DFT (r2SCAN) gives cubic Ce3SnO8 (No. 221) a cell volume of 154.2 Å³, a number of formula units Z of 1 and a volume per atom of 12.85 Å³.
DFT-PBE predicts that monoclinic Rb3Ta2AsS11 (No. 9) has a cell volume of 1952 Å³ and a number of atoms in the cell of 68.
r2SCAN+rVV10 predicts that tetragonal HgZn2Se3 (No. 119) has a cell volume of 293.4 Å³ and a number of formula units Z of 2.
PET-OMAD-S (machine-learned potential) predicts that monoclinic VSbO5 (No. 15) has a cell volume (28 atoms) of 408.1 Å³.
DFT (r2SCAN) gives trigonal MoWSi2C4 (No. 156) a cell volume of 92.01 Å³ and a number of atoms in the cell of 8.
hybrid DFT (HSE06) predicts that BaSr2Cd3O6 (C2) has a cell volume of 439.5 Å³ and a number of atoms in the cell of 24.
DFT-PBE gives monoclinic Sn3Te2 (No. 11) a cell volume (Z = 2) of 333.4 Å³ and a volume per atom of 33.34 Å³.
N12 gives tetragonal ZnHg4Se2Te3 (No. 119) a cell volume (20 atoms) of 631.7 Å³.
PET-OMat-S (machine-learned potential) gives orthorhombic Pd3Cd3Al2 (No. 25) a cell volume (8 atoms) of 138.2 Å³.
DFT (r2SCAN) predicts that tetragonal Zr8C4O (No. 115) has a cell volume (Z = 1) of 205.9 Å³ and a volume per atom of 15.84 Å³.
DFT (r2SCAN) gives α-titanium a cell volume of 34.56 Å³ and a number of atoms in the cell of 2.
DFT (r2SCAN) gives tetragonal Sr4ZnAu (No. 123) a cell volume (Z = 1) of 229.0 Å³.
SevenNet-l3i5 (machine-learned potential) gives Hf2CuGa (Fm-3m) a cell volume of 282.8 Å³ and a number of atoms in the cell of 16.
OFR2 predicts that trigonal SrMgPd2Zn2 (No. 164) has a cell volume (6 atoms) of 118.4 Å³.
r2SCAN+U predicts that RbLiUBr6 (P-31c) has a cell volume (18 atoms) of 681.8 Å³.
r2SCAN+rVV10 predicts that MnAsO4·H2O (C2/c) has a cell volume of 375.8 Å³, a number of formula units Z of 4 and a volume per atom of 10.44 Å³.
r2SCAN+D4 gives orthorhombic palladium disulfide (No. 61) a cell volume of 232.3 Å³ and a number of formula units Z of 4.
DFT-PBE predicts that Ni (Im-3m) has a cell volume of 21.93 Å³ and a number of atoms in the cell of 2.
SevenNet-0+D3(BJ) (machine-learned potential) gives orthorhombic Cs2Ni3S4 (No. 69) a cell volume (Z = 4) of 833.7 Å³.
r2SCAN+rVV10 predicts that monoclinic Ta2VTe6 (No. 12) has a cell volume of 495.7 Å³ and a number of formula units Z of 2.
DFT (r2SCAN) predicts that ScZrAl2 (P4/mmm) has a cell volume of 77.20 Å³ and a number of formula units Z of 1.
DFT (r2SCAN) gives tetragonal U2As3Se (No. 99) a cell volume (Z = 1) of 134.9 Å³ and a volume per atom of 22.48 Å³.
DFT-PBE predicts that tetragonal BaCu2As2 (No. 139) has a cell volume of 211.7 Å³, a number of atoms in the cell of 10 and a volume per atom of 21.17 Å³.
DFT (r2SCAN) gives tetragonal Cu5Hg2Al (No. 139) a cell volume (Z = 2) of 226.1 Å³ and a volume per atom of 14.13 Å³.
DFT (r2SCAN) gives monoclinic Ba3As2P4O16 (No. 15) a cell volume (100 atoms) of 1504 Å³.
PET-OMat-S (machine-learned potential) predicts that tetragonal Mn2Co4GeSb (No. 123) has a cell volume of 101.5 Å³ and a number of atoms in the cell of 8.
r2SCAN+rVV10 predicts that hexagonal PtTeS (No. 194) has a cell volume of 304.8 Å³, a number of formula units Z of 4 and a volume per atom of 25.40 Å³.
DFT (LDA) gives monoclinic BaSr3Au4Pb4 (No. 12) (remark: doubtful: it relaxed to a cell whose proportions differ from the given one's by over 8%) a cell volume of 644.1 Å³ and a number of formula units Z of 2.
DFT (r2SCAN) gives tetragonal Gd2BeSi2 (No. 127) a cell volume (Z = 2) of 199.3 Å³.
DFT-PBEsol gives tetragonal TbAgTe2 (No. 113) (remark: not the ground state) a cell volume (Z = 2) of 227.2 Å³.
DFT (LDA) predicts that orthorhombic Zn5S2Se2Te (No. 44) has a cell volume of 430.9 Å³ and a number of formula units Z of 2.
DFT-PBE gives monoclinic AgAl3 (No. 12) a cell volume (16 atoms) of 268.3 Å³.